With r²SCAN, we obtain for trigonal CaScAu2Ga2 intermetallic in P-3m1 (remark: metallic, and in good metals electrons carry most of the heat) a Pugh's ductility index (B/G) of 1.78, a longitudinal speed of sound of 4.01 km s⁻¹, a S-wave velocity VS of 2.28 km s⁻¹, a mean acoustic wave velocity of 2.53 km s⁻¹, a Debye temperature (ΘD) of 277 K and a minimal lattice thermal conductivity (k_min) of 0.64 W/(m K). Calculations on orthorhombic Eu(SeO3)Cl in Pnma with r²SCAN yield a Pugh's ductility index (B/G) of 2.36, a longitudinal speed of sound of 3.67 km s⁻¹, a S-wave velocity VS of 1.91 km s⁻¹, a mean acoustic wave velocity of 2.14 km s⁻¹, a Debye temperature (ΘD) of 237 K and a minimal lattice thermal conductivity (k_min) of 0.58 W/(m K). Calculations on hexagonal Ca2La3Bi3 intermetallic in P63/mcm with r2SCAN+rVV10 (remark: metallic, and in good metals electrons carry most of the heat) yield a Pugh's ductility index (B/G) of 1.82, a longitudinal speed of sound of 3.40 km s⁻¹, a S-wave velocity VS of 1.92 km s⁻¹, a mean acoustic wave velocity of 2.13 km s⁻¹, a Debye temperature (ΘD) of 198 K and a minimal lattice thermal conductivity (k_min) of 0.39 W/(m K). Calculations on tetragonal SrPdIn5 intermetallic in P4/mmm with r²SCAN (remark: metallic, and in good metals electrons carry most of the heat) yield a Pugh's ductility index (B/G) of 1.91, a longitudinal speed of sound of 3.50 km s⁻¹, a S-wave velocity VS of 1.94 km s⁻¹, a mean acoustic wave velocity of 2.16 km s⁻¹, a Debye temperature (ΘD) of 220 K and a minimal lattice thermal conductivity (k_min) of 0.48 W/(m K). Calculations on orthorhombic Sc6Rh5Pt intermetallic in Cmmm with r²SCAN (remark: metallic, and in good metals electrons carry most of the heat) yield a Pugh's ductility index (B/G) of 3.25, a longitudinal speed of sound of 5.12 km s⁻¹, a S-wave velocity VS of 2.39 km s⁻¹, a mean acoustic wave velocity of 2.69 km s⁻¹, a Debye temperature (ΘD) of 313 K and a minimal lattice thermal conductivity (k_min) of 0.84 W/(m K). Calculations on cubic HfFeCoSn intermetallic in F-43m with r²SCAN (remark: metallic, and in good metals electrons carry most of the heat) yield a Pugh's ductility index (B/G) of 1.61, a longitudinal speed of sound of 4.93 km s⁻¹, a S-wave velocity VS of 2.87 km s⁻¹, a mean acoustic wave velocity of 3.18 km s⁻¹, a Debye temperature (ΘD) of 383 K and a minimal lattice thermal conductivity (k_min) of 0.97 W/(m K). With r²SCAN, we obtain for tetragonal La4ScMg3 intermetallic in P4/mmm (remark: metallic, and in good metals electrons carry most of the heat) a Pugh's ductility index (B/G) of 1.66, a longitudinal speed of sound of 3.76 km s⁻¹, a S-wave velocity VS of 2.17 km s⁻¹, a mean acoustic wave velocity of 2.41 km s⁻¹, a Debye temperature (ΘD) of 227 K and a minimal lattice thermal conductivity (k_min) of 0.45 W/(m K). Calculations on triclinic MgAl2Si6O16 in P1 with r²SCAN yield a Pugh's ductility index (B/G) of 1.21, a longitudinal speed of sound of 5.86 km s⁻¹, a S-wave velocity VS of 3.67 km s⁻¹, a mean acoustic wave velocity of 4.05 km s⁻¹, a Debye temperature (ΘD) of 502 K and a minimal lattice thermal conductivity (k_min) of 1.3 W/(m K). Calculations on monoclinic MgP2O6 in C2/c with r²SCAN yield a Pugh's ductility index (B/G) of 1.47, a longitudinal speed of sound of 6.69 km s⁻¹, a S-wave velocity VS of 4.00 km s⁻¹, a mean acoustic wave velocity of 4.42 km s⁻¹, a Debye temperature (ΘD) of 579 K and a minimal lattice thermal conductivity (k_min) of 1.6 W/(m K). Calculations on orthorhombic Sr4SbNTe in Cmcm with r2SCAN+rVV10 yield a Pugh's ductility index (B/G) of 1.54, a longitudinal speed of sound of 4.16 km s⁻¹, a S-wave velocity VS of 2.45 km s⁻¹, a mean acoustic wave velocity of 2.71 km s⁻¹, a Debye temperature (ΘD) of 257 K and a minimal lattice thermal conductivity (k_min) of 0.51 W/(m K). With r²SCAN, we obtain for BaAu4Al4 in I4/m (remark: metallic, and in good metals electrons carry most of the heat) a Pugh's ductility index (B/G) of 2.30, a longitudinal speed of sound of 3.96 km s⁻¹, a S-wave velocity VS of 2.08 km s⁻¹, a mean acoustic wave velocity of 2.32 km s⁻¹, a Debye temperature (ΘD) of 250 K and a minimal lattice thermal conductivity (k_min) of 0.59 W/(m K). Calculations on cubic YNbRu2 intermetallic in Fm-3m with r²SCAN (remark: metallic, and in good metals electrons carry most of the heat) yield a Pugh's ductility index (B/G) of 2.67, a longitudinal speed of sound of 5.43 km s⁻¹, a S-wave velocity VS of 2.71 km s⁻¹, a mean acoustic wave velocity of 3.04 km s⁻¹, a Debye temperature (ΘD) of 350 K and a minimal lattice thermal conductivity (k_min) of 0.90 W/(m K). With r²SCAN, we obtain for monoclinic neodymium titanium oxide Nd2Ti4O11 in C2/c a Pugh's ductility index (B/G) of 2.22, a longitudinal speed of sound of 6.84 km s⁻¹, a S-wave velocity VS of 3.63 km s⁻¹, a mean acoustic wave velocity of 4.06 km s⁻¹, a Debye temperature (ΘD) of 524 K and a minimal lattice thermal conductivity (k_min) of 1.5 W/(m K). Calculations on Zr2CoGe2 in C2/m with r²SCAN (remark: metallic, and in good metals electrons carry most of the heat) yield a Pugh's ductility index (B/G) of 1.66, a longitudinal speed of sound of 5.91 km s⁻¹, a S-wave velocity VS of 3.42 km s⁻¹, a mean acoustic wave velocity of 3.79 km s⁻¹, a Debye temperature (ΘD) of 440 K and a minimal lattice thermal conductivity (k_min) of 1.1 W/(m K). Calculations on orthorhombic Rh5PtAl6 intermetallic in Cmmm with r²SCAN (remark: metallic, and in good metals electrons carry most of the heat) yield a Pugh's ductility index (B/G) of 2.26, a longitudinal speed of sound of 6.12 km s⁻¹, a S-wave velocity VS of 3.23 km s⁻¹, a mean acoustic wave velocity of 3.61 km s⁻¹, a Debye temperature (ΘD) of 453 K and a minimal lattice thermal conductivity (k_min) of 1.2 W/(m K). With r²SCAN, we obtain for orthorhombic Cr2MnGeN in Pmm2 (remark: metallic, and in good metals electrons carry most of the heat) a Pugh's ductility index (B/G) of 2.24, a longitudinal speed of sound of 5.24 km s⁻¹, a S-wave velocity VS of 2.77 km s⁻¹, a mean acoustic wave velocity of 3.10 km s⁻¹, a Debye temperature (ΘD) of 395 K and a minimal lattice thermal conductivity (k_min) of 1.1 W/(m K). Calculations on tetragonal La2Cu4InGa3 intermetallic in P-4m2 with r²SCAN (remark: metallic, and in good metals electrons carry most of the heat) yield a Pugh's ductility index (B/G) of 2.40, a longitudinal speed of sound of 4.32 km s⁻¹, a S-wave velocity VS of 2.24 km s⁻¹, a mean acoustic wave velocity of 2.51 km s⁻¹, a Debye temperature (ΘD) of 279 K and a minimal lattice thermal conductivity (k_min) of 0.69 W/(m K). Calculations on ThS in Fm-3m with r²SCAN (remark: metallic, and in good metals electrons carry most of the heat) yield a Pugh's ductility index (B/G) of 3.05, a longitudinal speed of sound of 4.36 km s⁻¹, a S-wave velocity VS of 2.08 km s⁻¹, a mean acoustic wave velocity of 2.34 km s⁻¹, a Debye temperature (ΘD) of 244 K and a minimal lattice thermal conductivity (k_min) of 0.58 W/(m K). As measured, it has a Debye temperature of 233 K (average mass model, X-ray diffraction). Calculations on Mg5NbIr6 in Immm with r²SCAN (remark: metallic, and in good metals electrons carry most of the heat) yield a Pugh's ductility index (B/G) of 1.93, a longitudinal speed of sound of 4.83 km s⁻¹, a S-wave velocity VS of 2.67 km s⁻¹, a mean acoustic wave velocity of 2.98 km s⁻¹, a Debye temperature (ΘD) of 360 K and a minimal lattice thermal conductivity (k_min) of 0.93 W/(m K). With r²SCAN, we obtain for monoclinic niobium rhodium silicide Nb2RhSi2 in C2/m (remark: metallic, and in good metals electrons carry most of the heat) a Pugh's ductility index (B/G) of 2.06, a longitudinal speed of sound of 6.85 km s⁻¹, a S-wave velocity VS of 3.71 km s⁻¹, a mean acoustic wave velocity of 4.15 km s⁻¹, a Debye temperature (ΘD) of 499 K and a minimal lattice thermal conductivity (k_min) of 1.3 W/(m K). Calculations on GeSiO4 in P3121 with r²SCAN yield a Pugh's ductility index (B/G) of 1.21, a longitudinal speed of sound of 5.07 km s⁻¹, a S-wave velocity VS of 3.18 km s⁻¹, a mean acoustic wave velocity of 3.50 km s⁻¹, a Debye temperature (ΘD) of 443 K and a minimal lattice thermal conductivity (k_min) of 1.1 W/(m K). Calculations on cubic lanthanum bismuth oxide La3Bi5O12 in I-43m with r²SCAN yield a Pugh's ductility index (B/G) of 1.57, a longitudinal speed of sound of 3.70 km s⁻¹, a S-wave velocity VS of 2.17 km s⁻¹, a mean acoustic wave velocity of 2.40 km s⁻¹, a Debye temperature (ΘD) of 271 K and a minimal lattice thermal conductivity (k_min) of 0.64 W/(m K). With r²SCAN, we obtain for ScMnGe in P-62m (remark: metallic, and in good metals electrons carry most of the heat) a Pugh's ductility index (B/G) of 1.39, a longitudinal speed of sound of 5.72 km s⁻¹, a S-wave velocity VS of 3.47 km s⁻¹, a mean acoustic wave velocity of 3.84 km s⁻¹, a Debye temperature (ΘD) of 442 K and a minimal lattice thermal conductivity (k_min) of 1.1 W/(m K). With r²SCAN, we obtain for tetragonal PtCu2 intermetallic in I41/amd (remark: metallic, and in good metals electrons carry most of the heat) a Pugh's ductility index (B/G) of 3.25, a longitudinal speed of sound of 4.48 km s⁻¹, a S-wave velocity VS of 2.09 km s⁻¹, a mean acoustic wave velocity of 2.36 km s⁻¹, a Debye temperature (ΘD) of 299 K and a minimal lattice thermal conductivity (k_min) of 0.88 W/(m K).